Computed values

Formula & Symmetry & Functional & Remark & Result \\
\hline
In3AlO6 & R3 & r²SCAN+rVV10 & - & cell volume (hexagonal axes, 30 atoms) 343.0 Å³ \\
schuetteite (mercuric subsulfate) & P3$_1$ & r²SCAN & - & cell volume 442.2 Å³; number of atoms in the cell 30 \\
Na2InLaIBr5 & P1, No. 1 & LDA & - & cell volume (10 atoms) 330.2 Å³ \\
Pd$_8$Nb$_3$Ta & Immm & PBEsol & doubtful: it relaxed to a cell whose proportions differ from the given one's by over 8% & cell volume 373.5 Å³; number of formula units Z 2 \\
ZnAu$_2$Hf & Fm$\bar{3}$m & LDA & - & cell volume 264.2 Å³; number of atoms in the cell 16 \\
RhFeZr$_2$ & Fm$\bar{3}$m & PBEsol & - & cell volume (16 atoms) 262.8 Å³; volume per atom 16.42 Å³ \\
SrCaMg2Ag4 & Pmm2 & PET-MAD-S 1.6 (machine-learned potential) & - & cell volume 197.1 Å³; number of atoms in the cell 8 \\
Pd$_5$Cu$_4$La$_9$O$_{18}$ & P4/mmm & r²SCAN & - & cell volume 502.9 Å³; number of formula units Z 1; volume per atom 13.97 Å³ \\
Ag2CdZrS4 & I-42m & LDA & - & cell volume 367.1 Å³; number of formula units Z 2 \\
PdIr$_2$Si$_2$ & P4/mbm & r²SCAN+SOC & - & cell volume 136.7 Å³; number of formula units Z 2 \\
CsCl-type barium oxide & - & AFQMC & - & cell volume 36.26 Å³; number of atoms in the cell 2 \\
NiPt & P2/m & EAM (force field) & - & cell volume (12 atoms) 151.5 Å³ \\